DFT results

With r2SCAN+rVV10 shifted to the HSE06 gap, we obtain for BaCaAgBi (F-43m) a n(0) of 6.34, an ε∞ of 40.1, a n(589 nm) of 3.15, a direct-transition absorption onset at α = 1 × 10⁴ cm⁻¹ of 0.61 eV, a computed absorption onset energy minus bandgap of 0.43 eV and a direct-transition absorption onset at α = 10 × 10⁴ cm⁻¹ of 0.62 eV.
With r2SCAN shifted to the HSE06 gap, we obtain for rhombohedral BaCa3(CO3)4 (R32, rhombohedral) a n(0) of 1.61, an ε∞ of 2.61, a n(589 nm) of 1.63, a birefringence Δn at long wavelengths of 0.146, an optical birefringence at 589 nm of 0.154 and a Vd of 63.
With r2SCAN shifted to the HSE06 gap, we obtain for LBO (LiB3O5) a n(0) of 1.59, an ε∞ of 2.53, a n(589 nm) of 1.60, a birefringence Δn at long wavelengths of 0.041, an optical birefringence at 589 nm of 0.043 and a Vd of 88. Experimentally, it has a refractive index of 1.6 (single crystal) and a size of the birefringence of 0.04 (single crystal, at 1064 nm, n_b - n_a, approximate).
With r2SCAN shifted to the HSE06 gap, we obtain for monoclinic KAg2SnF8 (P2/m, monoclinic) a n(0) of 1.88, an ε∞ of 3.53, a n(589 nm) of 1.31, a birefringence Δn at long wavelengths of 0.846, an optical birefringence at 589 nm of 0.520 and a direct-transition absorption onset at α = 1 × 10⁴ cm⁻¹ of 1.39 eV.
With r2SCAN+rVV10 shifted to the HSE06 gap, we obtain for α-Tl2TeO3 (Pban, orthorhombic) a n(0) of 2.35, an ε∞ of 5.51, a n(589 nm) of 2.50, a birefringence Δn at long wavelengths of 0.034, an optical birefringence at 589 nm of 0.033 and a direct-transition absorption onset at α = 1 × 10⁴ cm⁻¹ of 2.74 eV.
With r2SCAN+rVV10 shifted to the HSE06 gap, we obtain for tetragonal Sr2Ca2Sb2O (I4/mmm, tetragonal) a n(0) of 2.72, an ε∞ of 7.42, a n(589 nm) of 3.13, a birefringence Δn at long wavelengths of 0.093, an optical birefringence at 589 nm of 0.091 and a direct-transition absorption onset at α = 1 × 10⁴ cm⁻¹ of 1.54 eV.
Calculations on rhombohedral Li4Ta3NbO12 (R3, rhombohedral) with r2SCAN shifted to the HSE06 gap yield a n(0) of 2.10, an ε∞ of 4.43, a n(589 nm) of 2.16, a birefringence Δn at long wavelengths of 0.038, an optical birefringence at 589 nm of 0.041 and a Vd of 29.
Calculations on orthorhombic InGaSeS2 (Cmc2_1, orthorhombic) with r2SCAN+rVV10 shifted to the HSE06 gap yield a n(0) of 2.56, an ε∞ of 6.55, a n(589 nm) of 2.75, a birefringence Δn at long wavelengths of 0.095, an optical birefringence at 589 nm of 0.092 and a direct-transition absorption onset at α = 1 × 10⁴ cm⁻¹ of 2.59 eV.